compound & symmetry & theory & ΔH$_{f}$ [eV per atom] \\
\hline
trigonal HgMnSe$_{2}$ & P3m1 & r2SCAN+rVV10 & -0.5 \\